Simulation summary

Calculations on Y3Mg2Pd2 [Cmmm, no. 65] with r2SCAN yield a Pd quadrupolar coupling constant C_Q (absolute value) of 151 MHz and a highest Pd NQR frequency of 40.5 MHz.